[HSE06+D3(BJ)] 4Hb-TaS2 (P6_3/mmc), point defect Sn_Ta (site 2 of 2), 1 out of 12: density of states within about 0.4 eV of the Fermi energy = 0.393 states/eV per atom
[r2SCAN+rVV10] ordered TiSe1.25S0.75 (Pm): density of states within about 0.4 eV of the Fermi energy = 0.252 states/eV per atom
[r2SCAN+D3(BJ)-ATM] Bi4PdRh (P2/m): density of states within about 0.4 eV of the Fermi energy = 0.286 states/eV per atom
[DFT (PBEsol)] La2Co3CuAs4 (P-4m2), point defect Al_As (site 2 of 3), with 5% aluminum: density of states within about 0.4 eV of the Fermi energy = 0.643 states/eV per atom, spin polarization near the Fermi level = -16.70 %, cell spin magnetic moment = 3.005 μB, highest spin moment of any atom = 0.642 μB
[HSE06 hybrid DFT] HfTi3N2 (Imma): density of states within about 0.4 eV of the Fermi energy = 0.343 states/eV per atom
[optB86b-vdW] Fe3Pt6MnNi2 (C2/m) (remark: not the ground state): density of states within about 0.4 eV of the Fermi energy = 1.012 states/eV per atom, spin polarization near the Fermi level = -26.76 %, highest spin moment of any atom = 3.397 μB
[DFT (PBEsol)] YHfGe (P4/nmm): density of states within about 0.4 eV of the Fermi energy = 0.805 states/eV per atom
[r2SCAN+SOC] SrPd2GeP (I4mm): density of states within about 0.4 eV of the Fermi energy = 0.452 states/eV per atom